Task: estimate the r²SCAN+rVV10 result for LiMnSb in #129.
Answer: volume of the unit cell (12 atoms) 258.0 Å³

Task: estimate the r²SCAN result for Sc6Zr2Ag in P-62m.
Answer: conventional cell volume (9 atoms) 208.8 Å³

Task: estimate the r²SCAN0 result for Ba4Pb2BiAsSb2 in #6.
Answer: unit cell volume (10 atoms) 409.6 Å³

Task: estimate the TM result for Cs2NbOCl5 in #107.
Answer: cell volume V 514.8 Å³, number of formula units Z 2 and volume per atom 28.60 Å³

Task: estimate the HSE result for BiGaTeO6 in P312.
Answer: unit-cell volume (9 atoms) 115.3 Å³

Q: What does SCAN+rVV10 give for Mo4S2Te3Se3 in #6?
A: The unit cell volume is 259.0 Å³ and the number of formula units Z is 1.

Task: estimate the r²SCAN result for Hf5Zr3Ti in #193.
Answer: unit cell volume 391.7 Å³ and number of atoms in the cell 18

Q: What does r²SCAN give for InAl4Sb5 in I-4m2?
A: The cell volume is 610.6 Å³ and the number of formula units Z is 2.